| Compound | Symmetry | Theory | Volume of the unit cell (16 atoms) [Å³] |
|---|---|---|---|
| AgCuS4Sb2 | #26 | r2SCAN+D4 | 349.3 |